* orthorhombic scandium bismuth phosphide Sc4BiP2 [Cmcm]: r2SCAN unscreened Drude plasma frequency ħω_p 2.29 eV, lowest principal unscreened plasma frequency 1.24 eV, energy of the lowest plasmon mode 16.21 eV, total solar absorptance of an opaque surface 58 %, visible light transmittance of a 10 nm film 31 %, width of the hyperbolic region 0.00 eV
* tetragonal intermetallic WMo6 [I4/mmm]: r2SCAN unscreened Drude plasma frequency ħω_p 8.01 eV, lowest principal unscreened plasma frequency 7.95 eV, energy of the lowest plasmon mode 11.00 eV, total solar absorptance of an opaque surface 34 %, visible light transmittance of a 10 nm film 14 %, width of the hyperbolic region 0.00 eV
* rhombohedral intermetallic ZnAl [R-3m]: r2SCAN unscreened Drude plasma frequency ħω_p 11.30 eV, lowest principal unscreened plasma frequency 11.16 eV, energy of the lowest plasmon mode 14.82 eV, −ε_1/ε_2 at 633 nm 0.74, total solar absorptance of an opaque surface 14 %, visible light transmittance of a 10 nm film 9 %
* orthorhombic lanthanum platinum germanide La5PtGe2 [Pbam]: r2SCAN unscreened Drude plasma frequency ħω_p 1.63 eV, lowest principal unscreened plasma frequency 1.08 eV, energy of the lowest plasmon mode 12.51 eV, −ε_1/ε_2 at 633 nm 0.08, total solar absorptance of an opaque surface 46 %, visible light transmittance of a 10 nm film 29 %
* tetragonal intermetallic VFeAl [I4mm]: r2SCAN unscreened Drude plasma frequency ħω_p 4.12 eV, lowest principal unscreened plasma frequency 3.94 eV, energy of the lowest plasmon mode 17.81 eV, total solar absorptance of an opaque surface 45 %, visible light transmittance of a 10 nm film 21 %, width of the hyperbolic region 0.00 eV
* orthorhombic intermetallic Ba2PtAg [Amm2]: r2SCAN unscreened Drude plasma frequency ħω_p 3.69 eV, lowest principal unscreened plasma frequency 3.23 eV, energy of the lowest plasmon mode 5.90 eV, −ε_1/ε_2 at 633 nm 0.02, total solar absorptance of an opaque surface 55 %, visible light transmittance of a 10 nm film 42 %
* LaRu3Si2 [P6/mmm]: r2SCAN unscreened Drude plasma frequency ħω_p 2.45 eV, lowest principal unscreened plasma frequency 1.92 eV, energy of the lowest plasmon mode 15.89 eV, total solar absorptance of an opaque surface 50 %, visible light transmittance of a 10 nm film 25 %, width of the hyperbolic region 0.00 eV
* hexagonal intermetallic HfTi5 [P-62m]: r2SCAN unscreened Drude plasma frequency ħω_p 3.33 eV, energy of the lowest plasmon mode 9.41 eV, −ε_1/ε_2 at 633 nm 0.00, total solar absorptance of an opaque surface 40 %, visible light transmittance of a 10 nm film 16 %, width of the hyperbolic region 0.00 eV
* rhombohedral intermetallic BaPdAgIn [R3m]: r2SCAN unscreened Drude plasma frequency ħω_p 4.92 eV, lowest principal unscreened plasma frequency 2.41 eV, energy of the lowest plasmon mode 8.01 eV, −ε_1/ε_2 at 633 nm 0.67, total solar absorptance of an opaque surface 38 %, visible light transmittance of a 10 nm film 53 %
* ScTi3Rh12 [P4/mmm]: r2SCAN unscreened Drude plasma frequency ħω_p 5.44 eV, lowest principal unscreened plasma frequency 5.17 eV, energy of the lowest plasmon mode 9.76 eV, −ε_1/ε_2 at 633 nm 0.18, total solar absorptance of an opaque surface 32 %, visible light transmittance of a 10 nm film 12 %
* Ba3Rh2Bi4 [C2/m]: r²SCAN+rVV10 unscreened Drude plasma frequency ħω_p 2.23 eV, lowest principal unscreened plasma frequency 1.06 eV, energy of the lowest plasmon mode 10.58 eV, total solar absorptance of an opaque surface 52 %, visible light transmittance of a 10 nm film 35 %, width of the hyperbolic region 0.00 eV
* rhombohedral intermetallic La2AgZn16 [R3m]: r2SCAN unscreened Drude plasma frequency ħω_p 3.60 eV, energy of the lowest plasmon mode 12.20 eV, −ε_1/ε_2 at 633 nm 0.18, total solar absorptance of an opaque surface 33 %, visible light transmittance of a 10 nm film 14 %, width of the hyperbolic region 0.00 eV
* hexagonal magnesium aluminum silicide Mg14AlSi [P-6m2]: r2SCAN unscreened Drude plasma frequency ħω_p 5.26 eV, lowest principal unscreened plasma frequency 5.10 eV, energy of the lowest plasmon mode 11.76 eV, −ε_1/ε_2 at 633 nm 1.9, total solar absorptance of an opaque surface 14 %, visible light transmittance of a 10 nm film 18 %
* SrPtGa2Ge [Imm2]: r2SCAN unscreened Drude plasma frequency ħω_p 4.94 eV, lowest principal unscreened plasma frequency 4.27 eV, energy of the lowest plasmon mode 13.88 eV, total solar absorptance of an opaque surface 43 %, visible light transmittance of a 10 nm film 21 %, width of the hyperbolic region 0.00 eV
* orthorhombic intermetallic Pd5PtCu6 [Cmmm]: r2SCAN unscreened Drude plasma frequency ħω_p 5.48 eV, −ε_1/ε_2 at 633 nm 0.42, total solar absorptance of an opaque surface 35 %, visible light transmittance of a 10 nm film 25 %, width of the hyperbolic region 0.00 eV, average interband ε₂ between 800 and 2500 nm 25
* LaRhPdIn2 [P4/nmm]: r2SCAN unscreened Drude plasma frequency ħω_p 4.02 eV, lowest principal unscreened plasma frequency 3.36 eV, energy of the lowest plasmon mode 11.14 eV, −ε_1/ε_2 at 633 nm 0.37, total solar absorptance of an opaque surface 39 %, visible light transmittance of a 10 nm film 33 %